DFT results

Q: What does DFT (r2SCAN) give for Ba2Sn (Pnma, #62) (absolute temperature 600 K)?
A: The heat-carrier mean free path (median) is 5.5 nm, the median heat-carrier speed is 1.3 km s⁻¹ and the median phonon lifetime (heat-carrying modes) is 4.2 ps.

Q: What does DFT (r2SCAN) give for scheelite-type samarium orthoarsenate (absolute temperature 300 K)?
A: The heat-carrier mean free path (median) is 47 nm, the median heat-carrier speed is 3.1 km s⁻¹ and the median phonon lifetime (heat-carrying modes) is 11 ps.

Task: estimate the DFT (r2SCAN) result for Ca2PF (Pmmn, #59) (absolute temperature 600 K).
Answer: heat-carrier mean free path (median) 7.6 nm, median heat-carrier speed 3.2 km s⁻¹ and median phonon lifetime (heat-carrying modes) 2.1 ps

Task: estimate the DFT (r2SCAN) result for Tb3GaO6 (Cmc2_1, #36) (absolute temperature 300 K).
Answer: heat-carrier mean free path (median) 72 nm, median heat-carrier speed 2.7 km s⁻¹ and median phonon lifetime (heat-carrying modes) 20 ps

Q: What does DFT (r2SCAN) give for CuInS2 (copper indium disulfide) (Pna2_1, #33) (absolute temperature 300 K)?
A: The heat-carrier mean free path (median) is 200 nm, the median heat-carrier speed is 2.1 km s⁻¹ and the median phonon lifetime (heat-carrying modes) is 70 ps.

Task: estimate the DFT (r2SCAN) result for SrYAgSe2S (Cmcm, #63) (absolute temperature 600 K).
Answer: heat-carrier mean free path (median) 6.7 nm, median heat-carrier speed 2.0 km s⁻¹ and median phonon lifetime (heat-carrying modes) 3.3 ps

Q: What does DFT (r2SCAN) give for InAlTeO6 (P-31c) (at 300 K)?
A: The heat-carrier mean free path (median) is 69 nm, the median heat-carrier speed is 3.6 km s⁻¹ and the median phonon lifetime (heat-carrying modes) is 18 ps.

Q: What does r2SCAN+rVV10 give for CrAsSe3 (Pnma) (at 300 K)?
A: The heat-carrier mean free path (median) is 16 nm, the median heat-carrier speed is 1.7 km s⁻¹ and the median phonon lifetime (heat-carrying modes) is 9.1 ps.

Q: What does DFT (r2SCAN) give for Mg2Si2As3P (C2, #5) (absolute temperature 300 K)?
A: The heat-carrier mean free path (median) is 220 nm, the median heat-carrier speed is 3.1 km s⁻¹ and the median phonon lifetime (heat-carrying modes) is 62 ps.

Q: What does DFT (r2SCAN) give for Zn2SnGeP4 (I-4, #82) (absolute temperature 600 K)?
A: The heat-carrier mean free path (median) is 180 nm, the median heat-carrier speed is 2.9 km s⁻¹ and the median phonon lifetime (heat-carrying modes) is 52 ps.

Q: What does r2SCAN+U give for VP2O7 (Fdd2) (at 600 K)?
A: The heat-carrier mean free path (median) is 1.7 nm, the median heat-carrier speed is 2.6 km s⁻¹ and the median phonon lifetime (heat-carrying modes) is 0.75 ps.

Task: estimate the r2SCAN+U result for Ga2CrVO6 (R3, #146) (absolute temperature 600 K).
Answer: heat-carrier mean free path (median) 15 nm, median heat-carrier speed 4.0 km s⁻¹ and median phonon lifetime (heat-carrying modes) 3.3 ps

Q: What does r2SCAN+rVV10 give for Bi2Se3 (P21/m) (at 300 K)?
A: The heat-carrier mean free path (median) is 19 nm, the median heat-carrier speed is 1.2 km s⁻¹ and the median phonon lifetime (heat-carrying modes) is 15 ps.

Q: What does r2SCAN+rVV10 give for CaYBiSe4 (P2/m) (at 300 K)?
A: The heat-carrier mean free path (median) is 23 nm, the median heat-carrier speed is 1.8 km s⁻¹ and the median phonon lifetime (heat-carrying modes) is 15 ps.

Task: estimate the DFT (r2SCAN) result for CsSi(P2O7)F (P2_1, #4) (absolute temperature 300 K).
Answer: heat-carrier mean free path (median) 4.2 nm, median heat-carrier speed 2.2 km s⁻¹ and median phonon lifetime (heat-carrying modes) 1.8 ps

Q: What does DFT (r2SCAN) give for InP3O9 (Cc) (at 300 K)?
A: The heat-carrier mean free path (median) is 17 nm, the median heat-carrier speed is 2.5 km s⁻¹ and the median phonon lifetime (heat-carrying modes) is 6.2 ps.